Q: What does r2SCAN give for MnSe$_2$V (Pnnm, no. 58)?
A: The cell volume (8 atoms) is 153.4 Å³ and the volume per atom is 19.18 Å³.